Q: What does r²SCAN+D3(BJ) give for Nb5SeO (Cmmm)?
A: The volume is 17.6 Å³/atom.

Task: estimate the DFT (r2SCAN) result for intermetallic SrMg$_2$Ag$_4$ (I4/mmm).
Answer: volume 21.3 Å³/atom

Task: estimate the DFT (LDA) result for In3AlAs2Sb2 (Pmm2).
Answer: volume 29.4 Å³/atom

Task: estimate the r²SCAN+SOC result for Al$_2$InN$_2$Sb (Cm).
Answer: volume 18.2 Å³/atom

Q: What does r²SCAN+rVV10 give for Cs$_3$BiPu$_2$Te$_6$ (cesium bismuth plutonium telluride) (C2/m)?
A: The volume is 40.8 Å³/atom.

Task: estimate the DFT (LDA) result for Ba$_5$SSe$_4$ (Immm).
Answer: volume 33.5 Å³/atom

Task: estimate the r²SCANh result for Zn$_{12}$W$_{11}$O$_{48}$S (C2).
Answer: volume 10.9 Å³/atom

Task: estimate the r²SCAN+rVV10 result for Y8BiAs3Te4 (R-3m).
Answer: volume 27.6 Å³/atom

Q: What does DFT (r2SCAN) give for intermetallic PdCu$_2$Au$_3$In$_3$ (P$\bar{6}$2m)?
A: The volume is 17.3 Å³/atom.

Task: estimate the DFT (PBEsol) result for K$_2$LaYTe$_4$ (potassium lanthanum yttrium telluride) (P2/m).
Answer: volume 36.0 Å³/atom

Q: What does r²SCAN+U give for Na$_3$MnSiO$_7$B (P2$_1$/m)?
A: The volume is 11.2 Å³/atom.

Q: What does DFT (r2SCAN) give for intermetallic Au$_5$Al (P4/mmm) (+1.6% equibiaxial strain in (001))?
A: The volume is 17.4 Å³/atom.